PET-OMAD-S (machine-learned potential) run on hcp Ru (space group P63/mmc), at 1.5 GPa finished: lowest ω_opt(Γ) (< 0 if imaginary) = 208.6 cm⁻¹, directionally averaged linear coefficient of thermal expansion (CTE) at 300 K = 5.704 10⁻⁶/K, in-plane (⊥ c) coefficient of linear thermal expansion at 300 K = 3.954 10⁻⁶/K, linear thermal expansion coefficient parallel to the c axis at 300 K = 9.204 10⁻⁶/K, average Grüneisen parameter at 300 K = 1.975, heat capacity Cp at 300 K = 23.14 J/(mol K) [experimental value: Ru (cph, P63/mmc) at ambient pressure: heat capacity = 23.3 J/(mol K) (273 K); Ru (hcp, P63/mmc) at ambient pressure: linear thermal expansion coefficient = 6.4 10⁻⁶/K, linear thermal expansion coefficient = 6.7 10⁻⁶/K (in the basal plane, 300 K); Ru (hexagonal, P63/mmc) at ambient pressure: linear thermal expansion coefficient = 8.8 10⁻⁶/K (along c, 323 K)]
PBEsol, harmonic run on hafnium diantimonide (HfSb2) (space group I4/mcm), element: Sb finished: PBEsol first phonon gap edge ratio (upper/lower, 1 if gapless) = 1, PBEsol zero-point energy = 23.0 meV/atom, vibrational entropy at 298 K (PBEsol) = 119.4 J/(mol K), mean vibration frequency ⟨ω⟩ of antimony atoms with the PBEsol functional = 123 cm⁻¹, PBEsol average force constant of antimony = 121 N/m, one-dimensional root mean square displacement of antimony atoms at 0 K (PBEsol) = 0.0361 Å
a learned potential, quasi-harmonic to first order, at constant pressure, on a structure that the potential relaxed and DFT didn't run on TiP2S6 (space group Fdd2) finished: Cp at 300 K (MLIP) = 187.2 J/(mol K)
PBEsol run on α-ThSi2-type calcium disilicide (CaSi2) finished: lowest ω_opt(Γ) (< 0 if imaginary) = 115.2 cm⁻¹, directionally averaged linear coefficient of thermal expansion (CTE) at 300 K = 12.49 10⁻⁶/K, average Grüneisen parameter at 300 K = 1.258, heat capacity Cp at 300 K = 68.13 J/(mol K), entropy S at T = 298.15 K = 81.00 J/(mol K)